First-principles data

Q: What does r²SCAN give for cubic Zn2PtCo (Fm-3m)?
A: The unit-cell volume is 205.2 Å³ and the number of formula units Z is 4.

Task: estimate the r²SCAN result for tetragonal Co4Ta4Si7 (I4/mmm).
Answer: unit cell volume (60 atoms) 764.4 Å³

Q: What does GGA-PBEsol give for Ni2AuSn (Fm-3m)?
A: The cell volume is 228.5 Å³ and the number of formula units Z is 4.

Task: estimate the r²SCAN result for Fe2AlSi (Fm-3m).
Answer: cell volume V 170.9 Å³ and number of atoms in the cell 16

Q: What does r²SCAN give for rhombohedral MoMn7O12 (R3m)?
A: The volume of the conventional unit cell (hexagonal axes) is 676.2 Å³ and the number of formula units Z is 3.

Task: estimate the PET-OMat-S (machine-learned potential) result for monoclinic Y4ZnSe7 (Cm).
Answer: cell volume (24 atoms) 601.3 Å³

Task: estimate the rigid-ion Morse (force field) result for ilmenite-type SnZnO3.
Answer: unit cell volume (hexagonal axes, 30 atoms) 336.6 Å³

Q: What does PET-MAD-S 1.6+D3(BJ) (machine-learned potential) give for tetragonal AlLiTe2 (I-42d)?
A: The unit cell volume is 468.8 Å³, the number of formula units Z is 4 and the volume per atom is 29.30 Å³.

Task: estimate the MACE-MPA-0+D3(BJ) (machine-learned potential) result for Mg4SiGeO8 (F-43m).
Answer: cell volume 554.9 Å³ and number of atoms in the cell 56

Q: What does GGA-PBEsol give for hexagonal Zn2CuLi (P63/mmc)?
A: The unit-cell volume is 114.0 Å³, the number of formula units Z is 2 and the volume per atom is 14.25 Å³.

Task: estimate the r2SCAN+rVV10 result for monoclinic I2O5 (P21/c).
Answer: unit-cell volume 418.6 Å³ and number of formula units Z 4

Q: What does GGA-PBEsol give for tetragonal AuRhTi4 (P4/mmm)?
A: The unit cell volume (Z = 1) is 94.46 Å³.

Q: What does MACE-MPA-0 (machine-learned potential) give for orthorhombic Cr3V2Ti3 (Immm)?
A: The unit-cell volume is 221.7 Å³ and the number of formula units Z is 2.

Task: estimate the r²SCAN result for monoclinic Pd3Ir2 (C2/m).
Answer: unit cell volume 145.8 Å³ and number of atoms in the cell 10

Q: What does LDA give for hexagonal Ti2NSb (P63/mmc)?
A: The volume of the unit cell (Z = 2) is 110.6 Å³.

Task: estimate the r²SCAN result for tetragonal Pt2ScCa (P4/mmm).
Answer: unit cell volume 77.12 Å³ and number of atoms in the cell 4

Task: estimate the r²SCAN result for cubic WCs2O4 (Fd-3m).
Answer: volume of the unit cell (56 atoms) 1268 Å³ and volume per atom 22.65 Å³

Task: estimate the rVV10 result for KrH2 (P42/mnm).
Answer: unit cell volume (6 atoms) 150.0 Å³

Q: What does Stillinger-Weber (force field) give for rhombohedral ZnCdSSe (R3m)?
A: The volume of the conventional unit cell (hexagonal axes) is 283.2 Å³ and the number of formula units Z is 3.

Task: estimate the r²SCAN result for HoCo3Cu2 (P6/mmm).
Answer: cell volume V (6 atoms) 83.69 Å³

Q: What does GFN1-xTB (tight binding) give for tetragonal Pb3SeTe2 (I4/mmm)?
A: The cell volume V is 344.3 Å³ and the number of atoms in the cell is 12.

Q: What does PET-OMat-S (machine-learned potential) give for trigonal Ni2RhFe7 (P3m1)?
A: The volume of the unit cell (Z = 1) is 110.5 Å³.

Task: estimate the r²SCAN result for hexagonal PtHfSi (P-62m).
Answer: cell volume V (9 atoms) 144.5 Å³

Q: What does BEEF-vdW give for rhombohedral KAl3S2O14H6 (R-3m)?
A: The unit cell volume (hexagonal axes) is 783.1 Å³, the number of atoms in the cell is 78 and the volume per atom is 10.04 Å³.